Calculated properties

Task: estimate the r2SCAN+rVV10 result for Ce3Pd3Bi4 [I-43d].
Answer: spin moment of Ce 0.88 μB

Q: What does PBEsol give for CePt2 [Fd-3m]?
A: The spin moment of Ce is 0.58 μB.